DFT-r2SCAN gives NiCo3B4 (Pm) an energy above hull (E_hull) of 6 meV/atom, an E_coh per atom of 5.73 eV atom⁻¹, a N(E_F) of 0.37 per eV per atom, a Sommerfeld constant without mass enhancement of 6.88 mJ/(mol K²) and a density ρ of 7.56 g/cm3.
PBEsol+DMFT predicts that Re3TiS4Te4 (R3m) has a Sommerfeld coefficient γ of 16.46 mJ/(mol K²).
PBEsol+DMFT predicts that V2Se3 (R-3c) (remark: not the ground state) has a Sommerfeld coefficient γ of 23.085 mJ/(mol K²).
DFT-r2SCAN gives Zn3Al (C2/m) an energy above hull (E_hull) of 36 meV/atom, an E_coh per atom of 1.97 eV atom⁻¹, a N(E_F) of 0.28 per eV per atom, a Sommerfeld constant without mass enhancement of 2.60 mJ/(mol K²) and a density ρ of 6.22 g/cm3.
DFT-r2SCAN gives Co9ZrMg2 (R-3m) an energy above hull (E_hull) of 40 meV/atom, an E_coh per atom of 4.34 eV atom⁻¹, a N(E_F) of 0.91 per eV per atom, a Sommerfeld constant without mass enhancement of 25.7 mJ/(mol K²) and a density ρ of 7.12 g/cm3.
DFT-r2SCAN gives Dy2O2S (P-3m1) a constant-volume heat capacity at 50 K of 20.5 J/(mol K), a constant-volume heat capacity at 100 K of 52.0 J/(mol K), a constant-volume heat capacity at 200 K of 89.0 J/(mol K), a constant-volume heat capacity at 298 K of 105.5 J/(mol K), a constant-volume heat capacity at 600 K of 119.0 J/(mol K) and a constant-volume heat capacity at 1000 K of 122.5 J/(mol K).
DFT-r2SCAN predicts that MnZn2Se3 (Cc) has a constant-volume heat capacity at 50 K of 50.4 J/(mol K), a constant-volume heat capacity at 100 K of 100.2 J/(mol K), a constant-volume heat capacity at 200 K of 133.8 J/(mol K), a constant-volume heat capacity at 298 K of 142.2 J/(mol K), a constant-volume heat capacity at 600 K of 147.6 J/(mol K) and a constant-volume heat capacity at 1000 K of 148.8 J/(mol K).
DFT-r2SCAN predicts that SrFeGe3 (I4mm) has an energy above hull (E_hull) of 142 meV/atom, an E_coh per atom of 3.84 eV atom⁻¹, a N(E_F) of 0.34 per eV per atom, a Sommerfeld constant without mass enhancement of 4.05 mJ/(mol K²) and a density ρ of 6.02 g/cm3.
DFT-r2SCAN predicts that BiZnY4 (F-43m) has an energy above hull (E_hull) of 79 meV/atom, an E_coh per atom of 3.82 eV atom⁻¹, a N(E_F) of 0.48 per eV per atom, a Sommerfeld constant without mass enhancement of 6.78 mJ/(mol K²), a density ρ of 6.06 g/cm3 and a ΔE_f with SOC of -0.438 eV atom⁻¹.
DFT-r2SCAN gives CuPt3Ba2Si4 (P-4m2) an energy above hull (E_hull) of 142 meV/atom, an E_coh per atom of 5.09 eV atom⁻¹, a N(E_F) of 0.53 per eV per atom, a Sommerfeld constant without mass enhancement of 12.6 mJ/(mol K²), a density ρ of 8.80 g/cm3 and a ΔE_f with SOC of -0.715 eV atom⁻¹.
r2SCAN+rVV10 predicts that 6H-RbMgCl3 (P63/mmc) has a constant-volume heat capacity at 50 K of 48.5 J/(mol K), a constant-volume heat capacity at 100 K of 84.0 J/(mol K), a constant-volume heat capacity at 200 K of 110.0 J/(mol K), a constant-volume heat capacity at 298 K of 117.5 J/(mol K), a constant-volume heat capacity at 600 K of 123.0 J/(mol K) and a constant-volume heat capacity at 1000 K of 124.0 J/(mol K).
PBEsol+DMFT gives VTa2 (P4/mmm) a Sommerfeld coefficient γ of 13.638 mJ/(mol K²).
r2SCAN, harmonic gives Ga2BeCo4Ti (P4/mmm) an upper edge divided by lower edge of the lowest-frequency gap in the r2SCAN phonon spectrum (set to 1 without a gap) of 1.08, an E_ZPE (r2SCAN) of 44.6 meV/atom, a vibrational entropy S_vib at 298 K (r2SCAN) of 194.4 J/(mol K) and a r2SCAN harmonic volumetric specific heat at 298 K of 3.26 MJ/(m³·K).
DFT-r2SCAN predicts that Ga7Ag3 (C2/m) has an energy above hull (E_hull) of 97 meV/atom, an E_coh per atom of 2.76 eV atom⁻¹, a N(E_F) of 0.31 per eV per atom, a Sommerfeld constant without mass enhancement of 7.4 mJ/(mol K²) and a density ρ of 7.69 g/cm3.
DFT-r2SCAN gives Sr2AgSi3 (Fddd) an energy above hull (E_hull) of 0.0 meV/atom, an E_coh per atom of 3.94 eV atom⁻¹, a N(E_F) of 0.18 per eV per atom, a Sommerfeld constant without mass enhancement of 2.58 mJ/(mol K²) and a density ρ of 4.25 g/cm3.
Experimentally, ZrAl3 (tetragonal, I4/mmm) has a Sommerfeld coefficient of 2.7 mJ/(mol K²). r2SCAN with the coupling to phonons gives L12 ZrAl3 (Pm-3m) (spin-orbit: if heavy) a Sommerfeld coefficient γ (r2SCAN, SOC-corrected where applicable) of 5.30 mJ/(mol K²).
DFT-r2SCAN predicts that Al5Pt2Y (Immm) has an energy above hull (E_hull) of 86 meV/atom, an E_coh per atom of 5.11 eV atom⁻¹, a N(E_F) of 0.26 per eV per atom, a Sommerfeld constant without mass enhancement of 4.96 mJ/(mol K²), a density ρ of 7.15 g/cm3 and a ΔE_f with SOC of -0.920 eV atom⁻¹.
When FePd3 (Pm-3m) is measured, the Sommerfeld coefficient is 32.68 mJ/(mol K²) (atomically ordered alloy). DFT-r2SCAN predicts that FePd3 (P63/mmc) has an energy above hull (E_hull) of 10 meV/atom, an E_coh per atom of 4.39 eV atom⁻¹, a N(E_F) of 0.45 per eV per atom, a Sommerfeld constant without mass enhancement of 4.24 mJ/(mol K²) and a density ρ of 10.82 g/cm3.
PBEsol+DMFT predicts that the (10-10) surface of CoAl5 (P-3m1) (7.3 Å film) has a Sommerfeld coefficient γ of 14.676 mJ/(mol K²).
DFT-r2SCAN predicts that IrRh2Sc (Cmmm) has an energy above hull (E_hull) of 86 meV/atom, an E_coh per atom of 6.08 eV atom⁻¹, a N(E_F) of 0.73 per eV per atom, a Sommerfeld constant without mass enhancement of 6.92 mJ/(mol K²), a density ρ of 12.41 g/cm3 and a ΔE_f with SOC of -0.572 eV atom⁻¹.
DFT-r2SCAN gives Al5Pt4Y2 (Fmmm) an energy above hull (E_hull) of 82 meV/atom, an E_coh per atom of 5.55 eV atom⁻¹, a N(E_F) of 0.31 per eV per atom, a Sommerfeld constant without mass enhancement of 7.9 mJ/(mol K²), a density ρ of 9.07 g/cm3 and a ΔE_f with SOC of -1.081 eV atom⁻¹.
DFT-r2SCAN gives Zn5Ag2Ni (I4/mmm) an energy above hull (E_hull) of 47 meV/atom, an E_coh per atom of 2.30 eV atom⁻¹, a N(E_F) of 0.29 per eV per atom, a Sommerfeld constant without mass enhancement of 5.52 mJ/(mol K²) and a density ρ of 8.86 g/cm3.
DFT-r2SCAN gives Y2Ir3Al (R-3m) an energy above hull (E_hull) of 0.0 meV/atom, an E_coh per atom of 6.52 eV atom⁻¹, a N(E_F) of 0.47 per eV per atom, a Sommerfeld constant without mass enhancement of 6.66 mJ/(mol K²), a density ρ of 12.14 g/cm3 and a ΔE_f with SOC of -0.974 eV atom⁻¹.
DFT-r2SCAN predicts that Pd3IrSr2As4 (P-4m2) has an energy above hull (E_hull) of 96 meV/atom, an E_coh per atom of 4.20 eV atom⁻¹, a N(E_F) of 0.59 per eV per atom, a Sommerfeld constant without mass enhancement of 14.0 mJ/(mol K²), a density ρ of 8.31 g/cm3 and a ΔE_f with SOC of -0.752 eV atom⁻¹.
DFT-r2SCAN predicts that BeMo3TaB3 (Amm2) has an energy above hull (E_hull) of 0.0 meV/atom, an E_coh per atom of 6.48 eV atom⁻¹, a N(E_F) of 0.41 per eV per atom, a Sommerfeld constant without mass enhancement of 7.76 mJ/(mol K²), a density ρ of 9.82 g/cm3 and a ΔE_f with SOC of -0.580 eV atom⁻¹.
DFT-r2SCAN predicts that CuPdSb4 (P2_1/c) has an energy above hull (E_hull) of 61 meV/atom, an E_coh per atom of 3.14 eV atom⁻¹, a N(E_F) of 0.48 per eV per atom, a Sommerfeld constant without mass enhancement of 6.72 mJ/(mol K²), a density ρ of 7.98 g/cm3 and a ΔE_f with SOC of -0.109 eV atom⁻¹.
DFT-r2SCAN predicts that Zn2Zr5Sb (I4/mcm) has an energy above hull (E_hull) of 51 meV/atom, an E_coh per atom of 4.66 eV atom⁻¹, a N(E_F) of 0.68 per eV per atom, a Sommerfeld constant without mass enhancement of 12.80 mJ/(mol K²), a density ρ of 7.01 g/cm3 and a ΔE_f with SOC of -0.418 eV atom⁻¹.
DFT-r2SCAN predicts that NiMnZr4As2 (Pm) has an energy above hull (E_hull) of 66 meV/atom, an E_coh per atom of 5.36 eV atom⁻¹, a N(E_F) of 0.50 per eV per atom, a Sommerfeld constant without mass enhancement of 9.44 mJ/(mol K²) and a density ρ of 7.18 g/cm3.
r2SCAN+U, harmonic predicts that NiBi2O6 (P4_2/mnm) has an ω_upper/ω_lower of the lowest-lying phonon gap (r2SCAN+U, 1 if none) of 1.32, a r2SCAN+U ZPE of 61.2 meV/atom and a vibrational contribution to the entropy at T = 298 K from r2SCAN with a Hubbard U correction of 191.7 J/(mol K).
DFT-r2SCAN predicts that GaNiNb (P-6m2) has an energy above hull (E_hull) of 83 meV/atom, an E_coh per atom of 5.00 eV atom⁻¹, a N(E_F) of 0.51 per eV per atom, a Sommerfeld constant without mass enhancement of 3.60 mJ/(mol K²) and a density ρ of 8.60 g/cm3.
DFT-r2SCAN predicts that CuNiCa (Cm) has an energy above hull (E_hull) of 53 meV/atom, an E_coh per atom of 3.61 eV atom⁻¹, a N(E_F) of 0.51 per eV per atom, a Sommerfeld constant without mass enhancement of 3.60 mJ/(mol K²) and a density ρ of 4.93 g/cm3.
PBEsol+DMFT gives VS2 (R3m) (-2.4% uniaxial strain along [1-100]) a Sommerfeld coefficient γ of 10.824 mJ/(mol K²).